First-principles data

compound & space group & theory & result \\
\hline
NaSrCdBi & F-43m & vdW-DF2 & lowest optical phonon frequency at Γ (imaginary shown as negative) 41.14 1/cm \\
strontium orthogermanate & Ama2, orthorhombic & r2SCAN+D3(BJ) & lowest optical phonon frequency at Γ (imaginary shown as negative) 77.70 1/cm; ε$_∞$ (isotropic average) 3.184; long-wavelength index of refraction (isotropic average) 1.784 \\
VOsSb & F-43m & PET-OMat-S (machine-learned potential) & lowest optical phonon frequency at Γ (imaginary shown as negative) 163.7 1/cm \\
Ba2 Cu1 & I4/mmm, tetragonal & HISS & lowest optical phonon frequency at Γ (imaginary shown as negative) 47.79 1/cm \\